Calculated properties

DFT (PBEsol) gives Mg2ScSn [P4/mmm] (at 4 GPa) a DOS within ~0.2 eV of E_F of 0.361 states/eV per atom and an average v_F of 6.491 10⁵ m/s.

hybrid DFT (HSE06) gives Sr₂FeAlO₆ [Fm3̄m, No. 225] (temperature: 300) a 4ph share of the total scattering rate of heat-carrying phonons at 300 K (HSE06 phonon BTE) of 8.8 % and a thermal-conductivity-weighted median phonon mean free path at 300 K from HSE06 BTE calculations of 10.9 nm.

r²SCAN+U gives W₄Si₃O₁₆ [P4̄, No. 81] (remark: the magnetic order is undecided) a magnetic moment per atom of 0.2 μB/atom.

hybrid DFT (HSE06) predicts that Ca₄CoO₆ [R3̄c, No. 167] has a max abs(m) in Co atomic spheres of 1.07 μ_B.

r²SCAN+rVV10 gives a film of cubic AlAs(100) on tetragonal ZnSnP₂(100), lattice match 2 an interface separation work (W_sep) of 2.39 J m-2, a min. cross-interface atomic distance of 2.37 Å and an interface dipole barrier of 0.79 eV.

r²SCAN+rVV10 with HSE06 band edges gives the Brᵢ defect in GaPoBr [P2₁/c, No. 14] (under the most favorable growth conditions for the defect) a formation energy at the VBM for charge state +1 of 0.70 eV, a formation energy at the VBM for charge state 0 of 1.67 eV and a formation energy at the VBM for charge state -1 of 2.66 eV.

DFT (r2SCAN) gives Ca₃Ag₃Sb₂As [P6̄2m, No. 189] a shortest Ag–As bond length of 2.86 Å, a shortest Ag–Sb bond length of 2.89 Å and a shortest Ca–As bond length of 2.97 Å.

r²SCAN + spin-orbit coupling gives holes in the valence band of Ba₂Mg₃H₁₀ [C2/m, No. 12] a S at carrier concentration 1e+18 cm⁻³ and T = 300 K of 663 μV/K, a S at carrier concentration 1e+19 cm⁻³ and T = 300 K of 465 μV/K, a S at carrier concentration 1e+20 cm⁻³ and T = 300 K of 269 μV/K and a S at carrier concentration 1e+21 cm⁻³ and T = 300 K of 92 μV/K.

r²SCAN+rVV10 with independent particles and HSE06's gap, where absorption reaches 1 per μm predicts that Nb₃Se₅Cl₇ [P2₁/m, No. 11] (geometry from r2SCAN plus rVV10 nonlocal correlation) has a computed optical bandgap of 2.44 eV. In experiments on it, the band gap is 1.49 eV (monoclinic, 300 K).

r²SCAN+rVV10 gives Y3BiTe2 [Immm] a CIELAB lightness L* of 58, an a* of -3, a yellowness (b*) of -6 and a C* (CIELAB color) of 7.

r²SCAN+U predicts that AgPuSnCl6 [P-31c] has a hull distance of 41 meV atom⁻¹ and a density of 4.37 g/cm^3.

DFT (r2SCAN) predicts that MgZn₃O₄ (2 3 0) [Pmn2₁, No. 31] has a surface energy of 1.2 J m-2.

r²SCAN+rVV10 predicts that Cs₄CuAuP₂ [C2/m, No. 12] has a P 3p PDOS per atom integrated over occupied states of 4.6 and a VBM-referenced center of mass of the occupied P 3p partial DOS of -1.80 eV.

r²SCAN+D3(BJ)-ATM predicts that the neutral La(Ag) defect (next to 6 Ag, 3 Ba, 4 Ca and 1 La) in BaCa₂LaAg₄ [R3̄m, No. 166] (pure-element reservoirs, 32-atom supercell) has an E_form of 1.6 eV.

r²SCAN+rVV10 predicts that a-As₂₁S₇₉ (remark: a learned potential made the glass) has a density of 2.52 g/cm^3.

DFT (r2SCAN) predicts that BaMg₅Si₃ [Cmcm, No. 63] has a second-order elastic constant C44 of 32.8 GPa, a second-order elastic constant C55 of 52.7 GPa and a second-order elastic constant C66 of 18.9 GPa.